Simulation summary

We ran r2SCAN+SOC on Hf3TiBi2As2 (P-3m1) (P-3m1 order with 0% unlike pairs) (remark: doubtful: it includes the strain energy of another functional's geometry) and found that its energy relative to the P3m1 order is 3.217 meV/atom.